First-principles data

r2SCAN+SOC gives Sr2Ca2Cd2P2BiSb [#8] a volume of 29 Å³ per atom.
r2SCAN+U predicts that NiNa4TeO6 [#2] has a magnetisation of 0.17 T.
AM05 predicts that RhLiNa2H6 [#164] (under biaxial strain of -1.6% in the (0001) plane) (remark: without LO-TO splitting) has a top optical phonon of 1902 cm⁻¹.
r2SCAN+rVV10 predicts that ZrSn2O6 [Pbcn] has a density of 6.53 g/cm³, an energy above competing phases of 31 meV/atom and a cohesive energy of 5.87 eV/atom.
DFT (PBEsol) gives Hg4SSe2Te [#115] an elastic constant C44 of 20.53 GPa, a Poisson's ratio (Hill average) of 0.372, a longitudinal speed of sound in a polycrystal of 2.957 km/s, a transverse speed of sound in a polycrystal of 1.334 km/s and an elastic Debye temperature of 145.3 K.
r2SCAN+rVV10 gives Cs3BrCl2 [#164] an energy above hull of 41 meV/atom, a cohesive energy of 3.28 eV/atom and a density of 3.52 g/cm³.
DFT (r2SCAN) gives Ir2Si [#225] a density of states within about 0.2 eV of the Fermi level of 0.796 states/eV per atom and a mean Fermi velocity of 6.666 10⁵ m/s.
DFT (r2SCAN) gives Cu2S (cuprous sulfide) [#44] a states at the Fermi level of 0.005 per eV per atom.
r2SCAN+rVV10 predicts that FrSeO2Cl [P21/m] has a computed least direct gap of 2.42 eV, a computed band gap with spin-orbit coupling of 2.36 eV and a computed least direct gap with spin-orbit coupling of 2.41 eV.
r2SCAN+rVV10 predicts that tetradymite (Bi2Te2S) [#166] (uniaxially strained by -1% along [11-20]) has a lattice constant c of 30.57 Å, a density of 7.383 g/cm³, a mean distance to the nearest neighbour of 3.011 Å, a shortest distance from Te to its first shell of neighbours of 3.027 Å, a longest distance from Te to its first shell of neighbours of 3.031 Å and a mean transverse strain of 0.327 %. When unstrained Bi2Te2S (tetradymite, R-3m) is measured, a = 4.238, c = 29.589 Å and the density is 7.3 g/cm³.
DFT (r2SCAN) predicts that InZn4Zr5 [#123] has a unscreened plasma energy of free electrons of 2.63 eV, a least unscreened plasma energy over polarisations of 1.48 eV, a lowest plasmon of 14.90 eV, a sunlight absorbed by an opaque piece of 44 %, a daylight through a 10 nm film of 19 % and a width of hyperbolic range of 0.00 eV.
hybrid DFT (HSE06) gives Sn4Si7C [#6] (under biaxial strain of +2% in the (010) plane) a computed band gap of 0.0 eV.
r2SCAN and r2SCAN+rVV10 gives 1T-titanium(IV) sulfide [#164] an electronic permittivity of 16.1, an ionic permittivity of 91.3, a refractive index of 4.01, a birefringence of 1.691, a reflectance below the gap of 0.361 and an electronic polarisability of 11.5 Å³ per formula unit. Experiment gives it an electronic permittivity of 13.7 (in the basal plane, infrared reflectivity) and a refractive index of 3.79 (at 589 nm, only one index listed).
DFT (r2SCAN) predicts that AgY4SeS2 [#10] has a bulk modulus of 82 GPa.
r2SCAN + spin-orbit coupling gives free carriers (electrons) in ZnSnO3 (zinc metastannate) [#167] a Seebeck coefficient at 600 K (doping 1e+18 per cm³) of -386 μV/K, a Seebeck coefficient at 600 K (doping 1e+19 per cm³) of -198 μV/K and a Seebeck coefficient at 600 K (doping 1e+20 per cm³) of -63 μV/K.
DFT (r2SCAN) predicts that Cu2DyGe2 [#139] has a states at the Fermi level per eV per atom of its element (Dy 5d) of 0.37, a states at the Fermi level per eV per atom of its element (Cu 3d) of 0.080, a states at the Fermi level per eV per atom of its element (Ge 4s) of 0.017 and a states at the Fermi level per eV per atom of its element (Ge 4p) of 0.22.